Q: What does r2SCAN+rVV10 give for cubic zinc sulfide (110) on gadolinium niobate (010)?
A: The work of interfacial separation is 0.554 J m⁻², the shortest nearest-neighbor distance across the interface is 2.06 Å and the interfacial dipole is 0.756 eV.

Task: estimate the r2SCAN+rVV10 result for Ni$_{2}$In$_{3}$(0001) on Nb$_{3}$Au(111).
Answer: work of interfacial separation 3.33 J m⁻², shortest nearest-neighbor distance across the interface 2.84 Å and contact potential difference 0.27 eV